Formula, Space group, Method, Volume of the conventional unit cell [Å³], Number of atoms in the cell, Volume per atom [Å³]
AuCs2Sb, "Cmcm, no. 63", r2SCAN+D3(BJ), 659.2, 16, 41.20